First-principles data

compound & space group & method & visible light transmission (VLT) at 10 nm film thickness [%] & plasmonic figure of merit −ε′/ε″ at 800 nm & 800 nm reflectivity [%] & variation of reflectance R with polarisation at 800 nm [points] \\
\hline
barium hexaboride (BaB6) & No. 221 & r²SCAN & 55 & 0.00 & 29 & 0 \\